Simulation summary

HfNiRhPt (Pmmm) / r2SCAN meta-GGA / field gradient Vzz (Ni) -1.30 ×10²¹ V/m² / field gradient's asymmetry (Ni) 0.44
triiron silicide (P6₃/mmc, #194) / r2SCAN meta-GGA (remark: metallic, and in good metals electrons carry most of the heat) / bulk over shear modulus 2.80 / longitudinal sound speed 5.91 km/s / transverse sound speed 2.90 km/s / mean sound speed 3.26 km/s / Debye temperature 431 K / minimum lattice thermal conductivity 1.3 W/(m K); vs lab value: Fe3Si (Fm-3m): Debye temperature 435 K
Ti₂Mn₂Ir₂ZnAl (P-4m2, #115) / r2SCAN meta-GGA / bulk modulus 165 GPa
In₂PS (P4/mmm, #123), spin-orbit: if heavy / r2SCAN meta-GGA / phonon-limited resistivity at 300 K along the best direction in r2SCAN, with any correction for spin-orbit coupling 12.45 μΩ cm / ratio of the highest to the lowest resistivity by direction in r2SCAN, with any correction for spin-orbit coupling 1.15 / phonon-limited resistivity at 77 K by Ziman's formula in r2SCAN, with any correction for spin-orbit coupling 1.68 μΩ cm / rise of the phonon-limited resistivity with temperature at 300 K in r2SCAN, with any correction for spin-orbit coupling 0.374 % per K / Drude lifetime of the electrons at 300 K in r2SCAN, with any correction for spin-orbit coupling 9.8 fs / plasma energy in r2SCAN, with any correction for spin-orbit coupling 6.04 eV
MgScTa₂N₄ (P2/m, #10) / r2SCAN meta-GGA / interband ε2 (3 eV) 4.2 / interband ε2 (5 eV) 2.6
ordered Sc₀.₂₅Al₀.₇₅N (Amm2, #38), (010) in-plane biaxial strain of +2% / M06-HF / calculated band gap 9.63 eV
Mg₂Rh₅BeB₂ (P4/mbm, #127) / r2SCAN meta-GGA (remark: metallic, and in good metals electrons carry most of the heat) / bulk over shear modulus 2.05 / longitudinal sound speed 6.33 km/s / transverse sound speed 3.44 km/s / mean sound speed 3.84 km/s / Debye temperature 499 K / minimum lattice thermal conductivity 1.4 W/(m K)
Ba₈As₅F (I-4, #82) / r2SCAN+SOC (remark: The undoped crystal's own electrons and holes change the coefficient by 10 μV/K or more up to 10¹⁸ per cm³ at 900 K, and the second set's often at heavier doping and lower temperature too. Those values hang on the gap, and on giving electrons and holes the same relaxation time. r2SCAN usually makes a gap too narrow. HSE06 gives these bands a gap of 1.40 eV) / undoped conductivity over relaxation time (600 K) 8.5e-05 ×10¹⁸ per Ω m s / undoped conductivity over relaxation time (900 K) 0.0059 ×10¹⁸ per Ω m s